Calculated properties

With r²SCAN+rVV10, we obtain for Ba4TeS3 [Cmmm] (600 K) a cubic forces at classical thermal displacements percent of harmonic of 27, a four phonon percent of heat carrying phonons scattering of 15 and a tunnelling percent of conductivity of 11.

With r2SCAN, we obtain for Nd2O2S [P-3m1] (300 K) a cubic forces at classical thermal displacements percent of harmonic of 15, a four phonon percent of heat carrying phonons scattering of 4 and a tunnelling percent of conductivity of 1.

Calculations on Li4Be3(PO4)3Br [P-43n] (300 K) with r2SCAN yield a cubic forces at classical thermal displacements percent of harmonic of 14, a four phonon percent of heat carrying phonons scattering of 6 and a tunnelling percent of conductivity of 6.

Calculations on D024 TiPd3 [P63/mmc] (300 K) with r2SCAN yield a cubic forces at classical thermal displacements percent of harmonic of 17, a four phonon percent of heat carrying phonons scattering of 7 and a tunnelling percent of conductivity of 8.

Calculations on YIn3S6 [P21/m] (at 600 K) with r2SCAN yield a cubic forces at classical thermal displacements percent of harmonic of 27, a four phonon percent of heat carrying phonons scattering of 14 and a tunnelling percent of conductivity of 37.

With r2SCAN, we obtain for Sr2CaF6 [Immm] (300 K) a cubic forces at classical thermal displacements percent of harmonic of 21, a four phonon percent of heat carrying phonons scattering of 8 and a tunnelling percent of conductivity of 8.

With r2SCAN, we obtain for YGaO3 [C2/c] (600 K) a cubic forces at classical thermal displacements percent of harmonic of 23, a four phonon percent of heat carrying phonons scattering of 11 and a tunnelling percent of conductivity of 19.

With r²SCAN+rVV10, we obtain for PdGeSeS2 [C2/m] (600 K) a cubic forces at classical thermal displacements percent of harmonic of 24, a four phonon percent of heat carrying phonons scattering of 19 and a tunnelling percent of conductivity of 2.

Calculations on SrRu3O9 [P21/m] (600 K) with r2SCAN yield a cubic forces at classical thermal displacements percent of harmonic of 24, a four phonon percent of heat carrying phonons scattering of 11 and a tunnelling percent of conductivity of 23.

Calculations on BaSc2S4 [Pnma] (300 K) with r2SCAN yield a cubic forces at classical thermal displacements percent of harmonic of 17, a four phonon percent of heat carrying phonons scattering of 4 and a tunnelling percent of conductivity of 8.

With r²SCAN+U, we obtain for MgMn2F6 [P42/mnm] (at 300 K) a cubic forces at classical thermal displacements percent of harmonic of 22, a four phonon percent of heat carrying phonons scattering of 11 and a tunnelling percent of conductivity of 10.

With r2SCAN, we obtain for olivine-type LiInSiO4 (300 K) a cubic forces at classical thermal displacements percent of harmonic of 14 and a tunnelling percent of conductivity of 10.

Calculations on FeAsP [Pmn21] (at 300 K) with r2SCAN yield a cubic forces at classical thermal displacements percent of harmonic of 11, a four phonon percent of heat carrying phonons scattering of 4 and a tunnelling percent of conductivity of 0.00.

Calculations on MgMnMo2N4 [P2/c] (at 600 K) with r2SCAN yield a cubic forces at classical thermal displacements percent of harmonic of 14, a four phonon percent of heat carrying phonons scattering of 18 and a tunnelling percent of conductivity of 4.

With r²SCAN+rVV10, we obtain for ZrTe5 [Cmcm] (at 300 K) a cubic forces at classical thermal displacements percent of harmonic of 19, a four phonon percent of heat carrying phonons scattering of 11 and a tunnelling percent of conductivity of 4.

Calculations on GaAlSb2 [R3m] (600 K) with r²SCAN+rVV10 yield a cubic forces at classical thermal displacements percent of harmonic of 24, a four phonon percent of heat carrying phonons scattering of 30 and a tunnelling percent of conductivity of 0.00.

Calculations on Mg6MnSe8 [Fm-3m] (at 600 K) with r2SCAN yield a cubic forces at classical thermal displacements percent of harmonic of 29, a four phonon percent of heat carrying phonons scattering of 14 and a tunnelling percent of conductivity of 20.

With r2SCAN, we obtain for Zn3BeSe4 [I-42m] (600 K) a cubic forces at classical thermal displacements percent of harmonic of 28, a four phonon percent of heat carrying phonons scattering of 23 and a tunnelling percent of conductivity of 2.

Calculations on AlPO4 [I-4] (300 K) with r2SCAN yield a cubic forces at classical thermal displacements percent of harmonic of 13.

Calculations on Cu [Fm-3m] (600 K) with r2SCAN yield a cubic forces at classical thermal displacements percent of harmonic of 27, a four phonon percent of heat carrying phonons scattering of 28 and a tunnelling percent of conductivity of 2.

Calculations on Ge3SiO8 [P3221] (300 K) with r2SCAN yield a cubic forces at classical thermal displacements percent of harmonic of 14, a four phonon percent of heat carrying phonons scattering of 24 and a tunnelling percent of conductivity of 10.

With r²SCAN+rVV10, we obtain for Sr4SiP4 [P42/nmc] (300 K) a cubic forces at classical thermal displacements percent of harmonic of 19, a four phonon percent of heat carrying phonons scattering of 4 and a tunnelling percent of conductivity of 4.

With r²SCAN+rVV10, we obtain for Hg3BeTe4 [I-42m] (at 300 K) a cubic forces at classical thermal displacements percent of harmonic of 25, a four phonon percent of heat carrying phonons scattering of 39 and a tunnelling percent of conductivity of 15.

Calculations on CrBr3 [R-3] (at 600 K) with r²SCAN+U+rVV10 yield a cubic forces at classical thermal displacements percent of harmonic of 24, a four phonon percent of heat carrying phonons scattering of 14 and a tunnelling percent of conductivity of 6.

With r2SCAN, we obtain for SrZrSi3O9 [P-6c2] (600 K) a cubic forces at classical thermal displacements percent of harmonic of 19, a four phonon percent of heat carrying phonons scattering of 14 and a tunnelling percent of conductivity of 34.

Calculations on AlB2-type VB2 [P6/mmm] (at 600 K) with r2SCAN yield a cubic forces at classical thermal displacements percent of harmonic of 18, a four phonon percent of heat carrying phonons scattering of 4 and a tunnelling percent of conductivity of 0.00.

Calculations on Sr2Hf3O8 [C2/m] (300 K) with r2SCAN yield a cubic forces at classical thermal displacements percent of harmonic of 15, a four phonon percent of heat carrying phonons scattering of 4 and a tunnelling percent of conductivity of 4.

With r2SCAN, we obtain for Mg2ZnAs2 [P3m1] (at 300 K) a cubic forces at classical thermal displacements percent of harmonic of 22, a four phonon percent of heat carrying phonons scattering of 12 and a tunnelling percent of conductivity of 12.

With r²SCAN+rVV10, we obtain for CaHI [P4/nmm] (300 K) a cubic forces at classical thermal displacements percent of harmonic of 20, a four phonon percent of heat carrying phonons scattering of 7 and a tunnelling percent of conductivity of 2.

With r2SCAN, we obtain for MgSn(PO4)2 [C2/m] (at 600 K) a cubic forces at classical thermal displacements percent of harmonic of 18, a four phonon percent of heat carrying phonons scattering of 11 and a tunnelling percent of conductivity of 11.

Calculations on SrTb2S4 [Pnma] (300 K) with r2SCAN yield a cubic forces at classical thermal displacements percent of harmonic of 18, a four phonon percent of heat carrying phonons scattering of 9 and a tunnelling percent of conductivity of 9.

Calculations on Cu2CdSiTeSe3 [Cm] (300 K) with r2SCAN yield a cubic forces at classical thermal displacements percent of harmonic of 21, a four phonon percent of heat carrying phonons scattering of 15 and a tunnelling percent of conductivity of 3.